Calculated properties

Compound  Symmetry  Method  Formation enthalpy [eV per atom]  experimental value
Ag5Ba2Ga4  Fmmm  r2SCAN  -0.3  -
Ga2Sc3Y  Immm  r2SCAN  -0.5  -
Ag8Cl48CuRb15Tb8  R3  PBEsol  -1.8  -
P5Sr  P21  r2SCAN  -0.5  -
WO2 (tungsten dioxide)  Fm-3m  rev-vdW-DF2  -1.6  WO2 (P21/c): formation enthalpy = -590.1 kJ/mol, or -2.039 eV/atom
Cd3SSnTe3  P3m1  r2SCAN  -0.5  -
C16H17NO  Pc  r2SCAN+rVV10  -0.1  -
Sr2AuZn3  Imm2  r2SCAN  -0.4  -
GaMgRu  Amm2  r2SCAN  -0.2  -
SrW2O6  C2/m  r2SCAN  -2.6  -
Co7Pd2Y3  R-3m  SevenNet-0 (machine-learned potential)  -0.3  -
Ge2NbSi2W  P4mm  PBEsol  -0.4  -